Calculated properties

[GFN1-xTB (tight binding)] In3PAs2 (space group Imm2): volume per atom = 27.5 Å³/atom
[r2SCAN meta-GGA] TaMo3 (space group Fm-3m), (110) surface, film thickness 8.9 Å: specific surface energy = 3.01 J/m²